Calculated properties

Ti2Rh2Co3Ni (Fmmm), +2.4% uniaxial strain along [001]
functional: DFT-PBEsol
cell volume per atom: 12.1 Å3/atom

TlCuS<sub>2</sub>O<sub>8</sub> (#147)
functional: r2SCAN shifted to the HSE06 gap
refractive index at 589 nm (E ⊥ c): 1.55
real part of the refractive index for E ∥ c at 589 nm: 1.16

SnNiSc (#62)
functional: DFT-r2SCAN
remark: without LO-TO splitting
highest optical phonon frequency at Γ: 250 cm⁻¹

MgSrBaSi<sub>2</sub>O<sub>7</sub> (#4), Li-on-Mg substitution (Li<sub>Mg</sub>)
functional: r2SCAN with HSE06 band edges
remark: further charges may be stable
acceptor ionization energy (-/0): 1.90 eV
acceptor level (-/0) below E<sub>c</sub>: 4.40 eV